Simulation summary

compound; symmetry; system; functional; remark; result
V3PuCs2F12; #12; -; r²SCAN+U; -; V/N 17 Å3/atom
GaAuZr; #12; -; r²SCAN+D3(BJ)-ATM; -; density of electronic states g(E) within roughly 0.2 eV on either side of the Fermi level 0.655 states/eV per atom
RbAgHfTeSe2; P21/m; -; r²SCAN+rVV10; -; enthalpy of formation -1.2 eV/atom
NiY2Ca; #123; -; r²SCAN; -; "d ln μ/d ln V of the magnetic moment μ 3.57; hydrostatic bulk modulus 42.4 GPa"
GaIr5Ti6; #12; -; r²SCAN; -; "stiffness matrix element C44 108 GPa; stiffness matrix element C55 58.4 GPa; stiffness matrix element C66 81.5 GPa; stiffness matrix element C15 25.7 GPa; stiffness matrix element C25 4.9 GPa; stiffness matrix element C35 -14.2 GPa"
Hf2Na5F13; #12; electrons; r²SCAN + SOC; -; "Seebeck coefficient at 600 K and a carrier concentration of 1e+18 cm⁻³ -591 uV/K; Seebeck coefficient at 600 K and a carrier concentration of 1e+19 cm⁻³ -396 uV/K; Seebeck coefficient at 600 K and a carrier concentration of 1e+20 cm⁻³ -224 uV/K; Seebeck coefficient at 600 K and a carrier concentration of 1e+21 cm⁻³ -126 uV/K"
Rh9Cr2V; #123; -; r²SCAN; -; "dNN(Rh–Rh) 2.65 Å; nearest-neighbour V–Rh distance 2.65 Å; nearest-neighbour Cr–Rh distance 2.66 Å"
WInO4; #65; -; r²SCAN+U and HSE06; -; frequency of the highest polar LO mode 843 cm^-1
Pt2CsSe3; #166; -; r²SCAN+rVV10; -; "computed direct band gap 1.19 eV; computed band gap with SOC 1.00 eV"
C16H32N6NiO14; P-1; -; r²SCAN+rVV10; -; "number of electrons in occupied 2p states per N atom 3.1; mean energy of the filled nitrogen 2p states measured from the valence band edge -5.26 eV; number of electrons in occupied 1s states per H atom 0.5; mean energy of the filled hydrogen 1s states measured from the valence band edge -6.69 eV; number of electrons in occupied 3d states per Ni atom 8.2; mean energy of the filled nickel 3d states measured from the valence band edge -1.20 eV"
Sn7Au6Si3P12; #146; temperature: 600, bands: hse06, carriers: holes, doping: 19; r²SCAN's bands fitted to HSE06's (with spin-orbit coupling); -; SOC-included HSE06 gap of the input bands 0.53 eV
Cs2KCmF6; P-1; -; r²SCAN; -; "shortest Cm–F bond length 2.27 Å; nearest-neighbour K–F distance 2.59 Å; nearest-neighbour Cs–F distance 3.05 Å"
amorphous Sc0.8Ti0.2O1.6 on monolayer MoTe2; -; -; r²SCAN; "a learned potential made the glass; this method failed its lab check"; "volumetric mass density of the gate dielectric 3.594 g/cm³; ε∞ of the gate dielectric 4.290"
a-As11Ge15S19Se55; -; -; r²SCAN+rVV10; "a learned potential made the glass; this method failed its lab check; its conductivities tend to be low"; "AF thermal conductivity at 300 K 0.131 W/(m·K); 300 K thermal diffusivity 0.101 mm²/s"
NiMoO4; P21/c; -; r²SCAN+U; -; "average Bader charge of Ni 1.44 e; average Bader charge of Mo 2.78 e; average Bader charge of O -1.05 e"
cubic Li3NbO4(100) on top of cubic CoAl2O4(100); -; -; r²SCAN+rVV10 with HSE06 band edges; -; "Ev(Li3NbO4) - Ev(CoAl2O4) 0.790 eV; Ec(Li3NbO4) - Ec(CoAl2O4) 1.18 eV"
Tl2SiS3; P-1; N on S's site, site 2i at 0.48 0.75 1.0; r²SCAN+rVV10 with HSE06 band edges; further charges may be stable; "unpaired-spin count for q = 0 1; unpaired-spin count for q = -1 0.00"
Ta3Ru4Cu; Pmmm; -; r²SCAN; -; B0 260 GPa
MnPd4Au; C2/m; -; r²SCAN; -; "dNN(Pd–Pd) 2.77 Å; nearest-neighbour Mn–Pd distance 2.78 Å; nearest-neighbour Pd–Au distance 2.78 Å"
TiSnS2Se2; P-3m1; -; rev-vdW-DF2; -; enthalpy of formation -0.8 eV/atom
Zr4GaSe8; #166; -; r²SCAN+rVV10; -; principal EFG component Vzz at the Ga site 0.04 ×10²¹ V/m²
ZnPt3V2; #123; -; GGA-PBEsol; -; "product of resistivity and electron mean free path in the ab plane 8.784 10⁻¹⁶ Ω m²; ρ0λ along c 12.54 10⁻¹⁶ Ω m²; Poisson's ratio (Hill) 0.284; longitudinal sound velocity vl (polycrystalline) 5.162 km s⁻¹; speed of sound (shear waves, polycrystal) 2.833 km s⁻¹; ΘD (elastic) 391.4 K"
IrSbTe; P213; interstitial H; HSE; -; "ε(+/0) − Ev 1.23 eV; Ec − ε(+/0) 0.03 eV"
RuMn2; #194; -; r²SCAN; -; "average Bader charge of Mn 0.24 e; average Bader charge of Ru -0.48 e"